Simulation summary

According to HSE06+SOC, Ag6SiO4(SO4) (#141) has a n_i at 600 K of 1e+16 cm^-3 and a n_i at 900 K of 3.7e+17 cm^-3.

At the HSE06+SOC level, ordered Sr0.5Ca0.5SnTe2 (#10) shows a n_i at 900 K of 5.8e+15 cm^-3.

At the r2SCAN+SOC level, Al2CS (#115) (remark: The undoped crystal's own electrons and holes change the coefficient by 10 μV/K or more up to 10¹⁸ per cm³ at 900 K, and the second set's often at heavier doping and lower temperature too. Those values hang on the gap, and on giving electrons and holes the same relaxation time. r2SCAN usually makes a gap too narrow. HSE06 gives these bands a gap of 1.18 eV) shows a n_i at 600 K of 1.2e+16 cm^-3 and a n_i at 900 K of 3.7e+17 cm^-3.

According to HSE06+SOC, ordered AlSb0.125As0.875 (#216) has a n_i at 900 K of 2.8e+15 cm^-3.

At the r2SCAN+SOC level, Tl2PdSe2 (Pbam) (remark: The undoped crystal's own electrons and holes change the coefficient by 10 μV/K or more up to 10²⁰ per cm³ at 300 K, up to 10²⁰ at 600 K and up to 10²¹ at 900 K, and the second set's often at heavier doping and lower temperature too. Those values, of which some even have their sign reversed, hang on the overlap, and on giving electrons and holes the same relaxation time. r2SCAN can close a real gap. HSE06 gives these bands a gap of 0.11 eV) shows a n_i at room temperature of 1.2e+20 cm^-3, a n_i at 600 K of 1.8e+20 cm^-3 and a n_i at 900 K of 2.8e+20 cm^-3.

At the r2SCAN+SOC level, BaIrP (#198) (remark: The undoped crystal's own electrons and holes change the coefficient by 10 μV/K or more up to 10²¹ per cm³ at 300 K, up to 10²¹ at 600 K and up to 10²¹ at 900 K, and the second set's often at heavier doping and lower temperature too. Those values, of which some even have their sign reversed, hang on the overlap, and on giving electrons and holes the same relaxation time. r2SCAN can close a real gap. HSE06 gives these bands no gap) shows a n_i at room temperature of 1.2e+21 cm^-3, a n_i at 600 K of 1.2e+21 cm^-3 and a n_i at 900 K of 1.3e+21 cm^-3.

At the r2SCAN+SOC level, GaGeAsS (#156) (remark: The undoped crystal's own electrons and holes change the coefficient by 10 μV/K or more up to 10¹⁸ per cm³ at 900 K, and the second set's often at heavier doping and lower temperature too. Those values hang on the gap, and on giving electrons and holes the same relaxation time. r2SCAN usually makes a gap too narrow. HSE06 gives these bands a gap of 1.50 eV) shows a n_i at 600 K of 1e+15 cm^-3 and a n_i at 900 K of 8.6e+16 cm^-3.

According to r2SCAN+SOC, RhSbO4 (#109) (remark: The undoped crystal's own electrons and holes change the coefficient by 10 μV/K or more up to 10¹⁸ per cm³ at 600 K and up to 10²⁰ at 900 K, and the second set's often at heavier doping and lower temperature too. Those values, of which some even have their sign reversed, hang on the gap, and on giving electrons and holes the same relaxation time. r2SCAN usually makes a gap too narrow. HSE06 gives these bands a gap of 1.98 eV) has a n_i at 600 K of 1.5e+17 cm^-3 and a n_i at 900 K of 3.2e+18 cm^-3.

According to r2SCAN+SOC, GeIr2Se5 (#10) (remark: The undoped crystal's own electrons and holes change the coefficient by 10 μV/K or more up to 10¹⁸ per cm³ at 600 K and up to 10¹⁹ at 900 K, and the second set's often at heavier doping and lower temperature too. Those values, of which some even have their sign reversed, hang on the gap, and on giving electrons and holes the same relaxation time. r2SCAN usually makes a gap too narrow. HSE06 gives these bands a gap of 1.30 eV) has a n_i at 600 K of 1.2e+17 cm^-3 and a n_i at 900 K of 2.8e+18 cm^-3.

At the HSE06+SOC level, Cu2CdSnTe3Se (Cm) shows a n_i at room temperature of 2.9e+14 cm^-3, a n_i at 600 K of 1.3e+17 cm^-3 and a n_i at 900 K of 1.5e+18 cm^-3.

According to HSE06+SOC, Ba2HfSe2S2 (#139) has a n_i at 600 K of 2.7e+14 cm^-3 and a n_i at 900 K of 3.7e+16 cm^-3.

At the r2SCAN+SOC level, In2Te5(I) (remark: The undoped crystal's own electrons and holes change the coefficient by 10 μV/K or more up to 10¹⁸ per cm³ at 900 K, and the second set's often at heavier doping and lower temperature too. Those values hang on the gap, and on giving electrons and holes the same relaxation time. r2SCAN usually makes a gap too narrow. HSE06 gives these bands a gap of 1.22 eV) shows a n_i at 600 K of 8e+15 cm^-3 and a n_i at 900 K of 4e+17 cm^-3.